LaTlO3 [P21/m, no. 11] by r2SCAN -> density 7.07 g/cm³, cohesive energy 5.11 eV/atom